metacinnabar (mercury sulfide), electrons by HSE06+SOC => highest power factor over relaxation time (with a coefficient of at least 100 microvolt per K, 900 K) 4.3 ×10¹⁰ W/(m K² s)